AlAg4Li4 (I4/mmm, #139); DFT-r2SCAN; reflectance dip wavelength: 420 nm; reflectivity at the dip wavelength: 58 %
Ga2Cu2Zr (I4/mmm, #139); DFT-r2SCAN; reflectance dip wavelength: 460 nm; reflectivity at the dip wavelength: 39 %
AuCu3La2 (Fmmm, #69); DFT-r2SCAN; reflectance dip wavelength: 500 nm; reflectivity at the dip wavelength: 38 %
PbAu2 (Fd-3m, #227); DFT-r2SCAN; reflectance dip wavelength: 580 nm; reflectivity at the dip wavelength: 55 %
In2Y6C (Fm-3m, #225); DFT-r2SCAN; reflectance dip wavelength: 540 nm; reflectivity at the dip wavelength: 42 %
TiAg3Zn12 (P4/mmm); DFT-r2SCAN; reflectance dip wavelength: 660 nm; reflectivity at the dip wavelength: 71 %
Pt2Sc2La2O (I4/mmm, #139); DFT-r2SCAN; reflectance dip wavelength: 430 nm; reflectivity at the dip wavelength: 32 %
Nb5Sr2O9 (P4/mmm, #123); DFT-r2SCAN; reflectance dip wavelength: 430 nm; reflectivity at the dip wavelength: 23 %
SnCuOS (P4/nmm, #129); r2SCAN+rVV10; reflectance dip wavelength: 600 nm; reflectivity at the dip wavelength: 8 %
Al4Au4Ca3 (Immm, #71); DFT-r2SCAN; reflectance dip wavelength: 420 nm; reflectivity at the dip wavelength: 46 %
Ni2Co3Fe3 (Immm, #71); DFT-r2SCAN; reflectance dip wavelength: 510 nm; reflectivity at the dip wavelength: 53 %
GaZn4Mg5 (P4/mmm, #123); DFT-r2SCAN; reflectance dip wavelength: 520 nm; reflectivity at the dip wavelength: 70 %
Y5Ru4In (P4/mmm); DFT-r2SCAN; reflectance dip wavelength: 480 nm; reflectivity at the dip wavelength: 37 %
Ga2PdLi (Fm-3m, #225); DFT-r2SCAN; reflectance dip wavelength: 600 nm; reflectivity at the dip wavelength: 50 %
AuZrSc2N (P4/mmm, #123); DFT-r2SCAN; reflectance dip wavelength: 720 nm; reflectivity at the dip wavelength: 39 %
GaRh5Sc2 (Pbam, #55); DFT-r2SCAN; reflectance dip wavelength: 650 nm; reflectivity at the dip wavelength: 46 %
MgPtCuZn (I-4m2); DFT-r2SCAN; reflectance dip wavelength: 460 nm; reflectivity at the dip wavelength: 42 %
BaSr4Nb5O15 (P4/mmm); DFT-r2SCAN; reflectance dip wavelength: 510 nm; reflectivity at the dip wavelength: 0.0 %
FeV3Zr2 (R-3m, #166); DFT-r2SCAN; reflectance dip wavelength: 400 nm; reflectivity at the dip wavelength: 54 %
AlB2-type YbB2; DFT-r2SCAN; reflectance dip wavelength: 580 nm; reflectivity at the dip wavelength: 40 %
Ti2PdC (R3m); DFT-r2SCAN; reflectance dip wavelength: 460 nm; reflectivity at the dip wavelength: 41 %
Sr3Ni2Sn4 (C2/m); DFT-r2SCAN; reflectance dip wavelength: 520 nm; reflectivity at the dip wavelength: 42 %
Cu2BaBSe4 (I-42m, #121); DFT-r2SCAN; reflectance dip wavelength: 670 nm; reflectivity at the dip wavelength: 14 %
PtPd3Sr2Sb4 (P-4m2, #115); DFT-r2SCAN; reflectance dip wavelength: 420 nm; reflectivity at the dip wavelength: 30 %